First-principles data

## ilmenite CoTiO3
r2SCAN+U results
me*: 6.10 m0

## trigonal rubidium lithium nickel chloride Rb2LiNiCl6 (P-3m1)
r2SCAN+U+rVV10 results
Vzz at the Rb nucleus: 2.40 ×10²¹ V/m²
asymmetry parameter of the electric field gradient at Rb: 0.00
abs(CQ) for Rb: 7.74 MHz
highest pure quadrupole resonance frequency of rubidium: 3.87 MHz
Vzz at the Li nucleus: 0.04 ×10²¹ V/m²
Vzz at the Ni nucleus: 0.05 ×10²¹ V/m²

## tetragonal La2HfN2Se2 (I4/mmm)
r2SCAN shifted to the HSE06 gap results
theoretical absorption onset relative to the band gap: 0.06 eV
direct absorption onset at α = 10 μm⁻¹: 3.04 eV
α_dir(589 nm): 3.2 per μm
photovoltaic efficiency limit of a 0.5 μm film from direct optical transitions: 25.6 %

## tetragonal CaZnPF (P4/nmm)
r2SCAN meta-GGA results
shear modulus: 38.3 GPa
Young's modulus: 97.4 GPa
Poisson ratio (ν): 0.27
theoretical density: 3.94 g/cm³
hydrostatic bulk modulus: 70.6 GPa
A^U: 0.60